Calculated properties

| compound | space group | system | theory | result |
|---|---|---|---|---|
| AsSe2 | P2_1, no. 4 | temperature: 600, carriers: holes, doping: 19 | AMSET, without screening, in r2SCAN with spin-orbit coupling | μh (AMSET, 600 K) 6 cm²/(V s); AMSET-predicted Seebeck coefficient α at nh = 10¹⁹ cm⁻³ and T = 600 K 502 μV/K; (S²σ)_max for hole doping (AMSET, T = 600 K) 8.4 μW/(cm K²) |
| inverse spinel dizinc stannate | Imma, no. 74 | - | AMSET without the carriers' screening of phonons (r2SCAN's bands fitted to HSE06's, with spin-orbit coupling) | μh (AMSET, 600 K) 2 cm²/(V s); (S²σ)_max for hole doping (AMSET, T = 600 K) 3.6 μW/(cm K²); AMSET-predicted Seebeck coefficient α at nh = 10¹⁹ cm⁻³ and T = 600 K 540 μV/K; maximum p-type thermoelectric figure of merit at 600 K (assumed κL) 0.20; AMSET hole mobility along the second-best axis at 600 K 0.0 cm²/(V s); polar optical phonon scattering rate of holes in the pure crystal at 600 K 441.1 per ps |
| Cu2CdSiSe2S2 | C2, no. 5 | temperature: 600, carriers: holes, doping: 19 | AMSET, without screening, in r2SCAN with spin-orbit coupling | μh (AMSET, 600 K) 7 cm²/(V s); AMSET-predicted Seebeck coefficient α at nh = 10¹⁹ cm⁻³ and T = 600 K 542 μV/K; (S²σ)_max for hole doping (AMSET, T = 600 K) 19.9 μW/(cm K²) |
| CuSbTe2 (copper antimony ditelluride) | Pnma, no. 62 | temperature: 600, carriers: holes, doping: 19 | AMSET, without screening, in r2SCAN with spin-orbit coupling | μh (AMSET, 600 K) 12 cm²/(V s); AMSET-predicted Seebeck coefficient α at nh = 10¹⁹ cm⁻³ and T = 600 K 120 μV/K; (S²σ)_max for hole doping (AMSET, T = 600 K) 16.8 μW/(cm K²) |
| KP (potassium monophosphide) | P2_12_12_1, no. 19 | - | AMSET without the carriers' screening of phonons (r2SCAN's bands fitted to HSE06's, with spin-orbit coupling) | μh (AMSET, 600 K) 2 cm²/(V s); (S²σ)_max for hole doping (AMSET, T = 600 K) 3.4 μW/(cm K²); AMSET-predicted Seebeck coefficient α at nh = 10¹⁹ cm⁻³ and T = 600 K 458 μV/K; maximum p-type thermoelectric figure of merit at 600 K (assumed κL) 0.16; AMSET hole mobility along the second-best axis at 600 K 1 cm²/(V s); polar optical phonon scattering rate of holes in the pure crystal at 600 K 500.9 per ps |
| ordered Ga0.75Al0.25Se | P6_3mc, no. 186 | - | AMSET without the carriers' screening of phonons (r2SCAN's bands fitted to HSE06's, with spin-orbit coupling) | μh (AMSET, 600 K) 30 cm²/(V s); (S²σ)_max for hole doping (AMSET, T = 600 K) 7.3 μW/(cm K²); AMSET-predicted Seebeck coefficient α at nh = 10¹⁹ cm⁻³ and T = 600 K 348 μV/K; maximum p-type thermoelectric figure of merit at 600 K (assumed κL) 0.37; AMSET hole mobility along the second-best axis at 600 K 10 cm²/(V s); polar optical phonon scattering rate of holes in the pure crystal at 600 K 109.5 per ps |
| In3SbTe3 | Cm, no. 8 | temperature: 600, bands: hse06, carriers: holes, doping: 19 | AMSET without the carriers' screening of phonons (r2SCAN's bands fitted to HSE06's, with spin-orbit coupling) | μh (AMSET, 600 K) 22 cm²/(V s); AMSET hole mobility along the second-best axis at 600 K 10 cm²/(V s); polar optical phonon (POP) fraction of intrinsic hole scattering at 600 K 89 %; polar optical phonon scattering rate of holes in the pure crystal at 600 K 136.2 per ps; μp from AMSET at 600 K and 10¹⁹ holes/cm³ 18 cm²/(V s); electrical conductivity σ computed with AMSET for 10¹⁹ cm⁻³ hole doping at 600 K 30 S/cm |
| Cu2HfTe3 | C2/m | temperature: 600, bands: hse06, carriers: holes, doping: 19 | AMSET without the carriers' screening of phonons (r2SCAN's bands fitted to HSE06's, with spin-orbit coupling) | μh (AMSET, 600 K) 130 cm²/(V s); AMSET hole mobility along the second-best axis at 600 K 72 cm²/(V s); polar optical phonon (POP) fraction of intrinsic hole scattering at 600 K 92 %; polar optical phonon scattering rate of holes in the pure crystal at 600 K 36.0 per ps; μp from AMSET at 600 K and 10¹⁹ holes/cm³ 103 cm²/(V s); electrical conductivity σ computed with AMSET for 10¹⁹ cm⁻³ hole doping at 600 K 170 S/cm |